First-principles data

r²SCAN predicts that the 99Ru Mössbauer spectrum of Ta2RuPd in P4/mmm has a Ru IS vs. Ru metal of 0.09 mm/s, a Mössbauer quadrupole coupling of ruthenium of 0.40 mm/s, a main component Vzz of the EFG tensor at Ru of 5.14 ×10²¹ V/m² and an EFG asymmetry (Ru) of 0.00. r²SCAN predicts that the 99Ru Mössbauer effect in YNbRu2 in P4/mmm, No. 123 has a Ru IS vs. Ru metal of -0.04 mm/s, a Mössbauer quadrupole coupling of ruthenium of 0.15 mm/s, a main component Vzz of the EFG tensor at Ru of 1.97 ×10²¹ V/m² and an EFG asymmetry (Ru) of 0.00.